Compound & Space group & Theory & ΔE$_{f}$ [eV atom⁻¹] & experimental value \\
\hline
monoclinic cadmium metasilicate & - & DFT (r2SCAN) & -2.4 & formation enthalpy -1189 kJ/mol (monoclinic, 298 K) \\
Ba$_{3}$Mg$_{2}$ZnCu$_{6}$ & C2/m & PET-OMAD-S (machine-learned potential) & 0.0 & - \\